AuAlSe2 [P42/m] | DFT (PBEsol) (remark: doubtful: two programs disagree under PBEsol) | volume of the unit cell 217.5 Å³ | number of atoms in the cell 8
GaSiP [R3m] | SCAN | volume of the unit cell (hexagonal axes) 362.5 Å³ | number of atoms in the cell 18
Ba3Sc4O9 [R-3] | GAM | conventional cell volume (hexagonal axes) 721.5 Å³ | number of atoms in the cell 48
AuZn2 [Immm] | optB88-vdW (remark: doubtful: it relaxed to a cell whose proportions differ from the given one's by over 8%) | cell volume V (6 atoms) 91.24 Å³ | volume per atom 15.21 Å³
CuAlO2 [P4/mmm] | DFT-LDA | cell volume V 39.97 Å³ | number of atoms in the cell 4
MnV4S8 [P63/mmc] | r2SCAN meta-GGA | unit cell volume (26 atoms) 445.6 Å³ | volume per atom 17.14 Å³
Ba2PtAg [Amm2] | r2SCAN meta-GGA | conventional cell volume 259.0 Å³ | number of atoms in the cell 8 | volume per atom 32.37 Å³
Rb2VCl3F [Immm] | MACE-MPA-0 (machine-learned potential) (remark: not the ground state) | unit-cell volume 372.1 Å³ | number of formula units Z 2
Ca4Co2NiPtN4 [Fmmm] | HSE06 hybrid DFT | conventional cell volume 722.8 Å³ | number of formula units Z 4
Fe2WO6 [Pbcn] | r2SCAN+U | conventional cell volume 381.2 Å³ | number of formula units Z 4
EuMnO3 [Pnma] | PBE+U | cell volume V 237.2 Å³ | number of atoms in the cell 20 | volume per atom 11.86 Å³
Cu7Ag [P-6m2] | r2SCAN meta-GGA | unit cell volume (Z = 1) 98.26 Å³
HgO [P63mc] | SevenNet-l3i5 (machine-learned potential) (remark: doubtful) | unit cell volume (Z = 2) 72.28 Å³ | volume per atom 18.07 Å³
ThRu3B2 [P6/mmm] | r2SCAN meta-GGA | unit cell volume (Z = 1) 81.06 Å³
MgY2SiO6 [R-3] | HSE06 hybrid DFT | unit cell volume (hexagonal axes, Z = 3) 306.6 Å³
Sn2SiGeO8 [Pmmm] | DFT (PBEsol) | cell volume 126.0 Å³ | number of atoms in the cell 12